{"compound": "monoclinic ScCoMgCu4Cs4F24", "space_group": "P2/m, monoclinic", "method": "r2SCAN+U", "cell volume V [Å³]": 550.9, "number of formula units Z": 1}
{"compound": "trigonal Mo4W3Ta2", "space_group": "P-3m1, trigonal", "method": "HISS", "cell volume V [Å³]": 143.3, "number of atoms in the cell": 9}
{"compound": "orthorhombic Ba5P4", "space_group": "Cmce, orthorhombic", "method": "r2SCAN", "unit-cell volume [Å³]": 1184, "number of formula units Z": 4, "volume per atom [Å³]": 32.89}
{"compound": "rhombohedral CuTcF6", "space_group": "R-3, rhombohedral", "method": "r2SCAN", "cell volume (hexagonal axes) [Å³]": 291.2, "number of atoms in the cell": 24}
{"compound": "monoclinic GaAlPbO4", "space_group": "Cc, monoclinic", "method": "SevenNet-l3i5 (machine-learned potential)", "cell volume [Å³]": 427.2, "number of atoms in the cell": 28, "volume per atom [Å³]": 15.26}
{"compound": "orthorhombic Sn3PbSe4", "space_group": "Cmmm, orthorhombic", "method": "MACE-MPA-0 (machine-learned potential)", "unit-cell volume [Å³]": 452.8, "number of formula units Z": 2}
{"compound": "TbRu2CP", "space_group": "Cmcm", "method": "r2SCAN", "unit cell volume (Z = 4) [Å³]": 291.8}
{"compound": "In2PbZnCl6", "space_group": "R-3", "method": "MACE-MPA-0 (machine-learned potential)", "cell volume V (hexagonal axes) [Å³]": 887.0, "number of atoms in the cell": 30}
{"compound": "TiV5C6", "space_group": "C2/m", "method": "r2SCAN", "conventional cell volume (Z = 2) [Å³]": 217.9, "volume per atom [Å³]": 9.080}
{"compound": "tetragonal Ga2Ni", "space_group": "I4/mmm, tetragonal", "method": "r2SCAN", "unit-cell volume [Å³]": 349.0, "number of formula units Z": 8, "volume per atom [Å³]": 14.54}
{"compound": "orthorhombic AgMo", "space_group": "Cmmm, orthorhombic", "method": "PBE", "cell volume V [Å³]": 66.33, "number of atoms in the cell": 4}
{"compound": "monoclinic NbTiDyCaO4N2", "space_group": "P2_1, monoclinic", "method": "r2SCAN", "unit-cell volume (20 atoms) [Å³]": 237.4, "volume per atom [Å³]": 11.87}
{"compound": "hexagonal copper aluminum sulfide (CuAlS2)", "space_group": "P6_3/mmc, hexagonal", "method": "r2SCAN", "volume of the unit cell [Å³]": 148.0, "number of formula units Z": 2}
{"compound": "tetragonal IrRhCo4", "space_group": "P4/mmm, tetragonal", "method": "r2SCAN", "cell volume (6 atoms) [Å³]": 73.68}
{"compound": "K8W3S7", "space_group": "R-3", "method": "r2SCAN", "cell volume (hexagonal axes, Z = 6) [Å³]": 2729}
{"compound": "orthorhombic BiLiRb2", "space_group": "Cmcm, orthorhombic", "method": "HSEsol", "cell volume (Z = 4) [Å³]": 639.8}